Computed values

According to r²SCAN, Ca6O8Zr (Fm-3m) has a Raman shift of the strongest line of 336 cm^-1, an area percentage of the strongest Raman peak of 41, a scattering efficiency of the most intense Raman band of 20 ×10⁻⁹ per cm per sr, a summed Raman efficiency ΣS_i (all peaks) of 49 ×10⁻⁹ per cm per sr and an average high-frequency dielectric constant ε∞ of 3.42.